Calculated properties

CsLiThTe<sub>3</sub> [#63] by r2SCAN+rVV10 → calculated minimum direct band gap 2.08 eV, calculated band gap with SOC 1.84 eV
Ac<sub>3</sub>Be<sub>2</sub>CrO<sub>8</sub> [#164] by hybrid DFT (HSE06) → calculated minimum direct band gap 5.32 eV, calculated band gap with SOC 5.20 eV
Li<sub>3</sub>YBi<sub>2</sub> [#164] by DFT (r2SCAN) → spectral reflectance R(λ) at 450 nm 45 %, spectral reflectance R(λ) at 550 nm 42 %, spectral reflectance R(λ) at 633 nm 46 %, spectral reflectance R(λ) at 650 nm 47 %
GaSe [P-6m2], N on Se's site, site 2i at 2/3 1/3 0.15, in the growth that favours it most by r2SCAN+rVV10 with HSE06 band edges → defect formation energy of the +1 charge state for E<sub>F</sub> at the valence band edge 2.96 eV, defect formation energy of the 0 charge state for E<sub>F</sub> at the valence band edge 2.20 eV, defect formation energy of the -1 charge state for E<sub>F</sub> at the valence band edge 2.38 eV
hexagonal WN(0001) on top of ZrSi2-type HfGe<sub>2</sub>(021) by r2SCAN+rVV10 → ideal work of separation 4.10 J/m2, shortest interfacial contact distance 2.45 Å, ΔΦ (film relative to the substrate) 0.574 eV
C<sub>12</sub>H<sub>11</sub>BrO<sub>2</sub> [#4] by r2SCAN+rVV10 shifted to the HSE06 gap → principal index of refraction at λ = 589 nm with vibration direction 38° from c 1.72, n (E ∥ b, λ = 589 nm) 1.76, RI at 589 nm (vibration direction 39° from a) 1.90
Mg<sub>3</sub>MnO<sub>4</sub> [#139] by r2SCAN+U → shear modulus μ 111 GPa, E-modulus 271 GPa
MnGaAlO<sub>4</sub> [#63], 300 K by r2SCAN+U → median speed of heat-carrying phonons along the lowest-κ direction 2.5 km s⁻¹, median phonon scattering time for heat-carrying modes in the direction of poorest heat conduction 12 ps
CuInF<sub>5</sub> [#15] by DFT (r2SCAN) → average volume per atom 13 Å³/atom
NbV<sub>5</sub>Ir<sub>2</sub> [#115] by DFT (r2SCAN) → average net Bader charge per Nb atom 0.76 e, average net Bader charge per V atom 0.80 e, average net Bader charge per Ir atom -2.38 e
TlNdSe2 [R-3m] by r2SCAN+rVV10 (remark: 4f levels left out) → rate of change of the band gap with pressure -120 meV/GPa, calculated band gap volume deformation potential 5.16 eV, bulk modulus −V(∂P/∂V) 43.0 GPa
Gd<sub>3</sub>CuSiS<sub>7</sub> [#173] by DFT (r2SCAN) → E<sub>form</sub> -1.8 eV/atom
Ca<sub>2</sub>ZnO<sub>3</sub> [#164], fixed Ca<sub>2</sub>CdO<sub>3</sub> cell by DFT (PBEsol) → avg. NN distance r<sub>NN</sub> 2.352 Å, average Zn-site bond length (6 nearest neighbors) 2.292 Å
CsMgAgS<sub>2</sub> [#67], ε<sub>biax</sub> = -1.5% in the (010) plane by DFT (PBEsol) → lowest ω<sub>opt</sub>(Γ) (< 0 if imaginary) 29.35 1/cm
LaRh [#63] by revPBE → E<sub>form</sub> -0.7 eV/atom; vs expt.: formation enthalpy = -113 kJ/mol (298 K, high temperature calorimetry)
MgGaP [P4/nmm] by DFT (PBEsol) → average volume per atom 19 Å³/atom
Hf<sub>2</sub>RhIr [#59] by DFT (r2SCAN) → spectral width of the indefinite-permittivity range 0.00 eV, average interband contribution to Im(ε) in the 800–2500 nm range 36
Au2InAlTe4 [I-4] by r2SCAN+rVV10 → elastic tensor component C<sub>11</sub> 70.1 GPa, elastic tensor component C<sub>12</sub> 47.5 GPa, elastic tensor component C<sub>13</sub> 48.2 GPa, elastic tensor component C<sub>33</sub> 68.2 GPa, elastic tensor component C<sub>44</sub> 23.9 GPa, elastic tensor component C<sub>66</sub> 25.2 GPa
Ti<sub>2</sub>Cu<sub>2</sub>Au [#127] by DFT (r2SCAN) → CIELAB lightness 80, CIELAB a* -4, CIELAB b* (+ yellow, − blue) 5, chroma (C*<sub>ab</sub>) 6
Ni<sub>5</sub>Ge [#65] by DFT (r2SCAN) → Drude plasma frequency 4.39 eV, RMS Fermi velocity 3.10 ×10⁵ m/s, ρ<sub>0λ</sub> product 10.1 ×10⁻¹⁶ Ω m², minimum unscreened plasma frequency 4.04 eV, maximum plasma frequency 4.91 eV, resistivity–mean free path product along the best axis 8.26 ×10⁻¹⁶ Ω m²
WTeSe on BiOBr by r2SCAN+rVV10 with HSE06 band edges → CBM of the top layer relative to the bottom layer 0.931 eV
Sc<sub>2</sub>Cr<sub>4</sub>Ga<sub>3</sub>N<sub>3</sub> [#15] by hybrid DFT (HSE06) → calculated bandgap energy 0.7 eV
CaCu<sub>3</sub>Mn<sub>3</sub>RuO<sub>12</sub> [#148] by DFT (r2SCAN) → bulk modulus B<sub>0</sub> 200 GPa
kingite (Al<sub>3</sub>(PO<sub>4</sub>)<sub>2</sub>F<sub>3</sub>·7H<sub>2</sub>O) by r2SCAN+rVV10 → minimum H–O interatomic distance 0.97 Å, minimum P–O interatomic distance 1.52 Å, minimum H–F interatomic distance 1.59 Å, minimum Al–F interatomic distance 1.82 Å, minimum Al–O interatomic distance 1.82 Å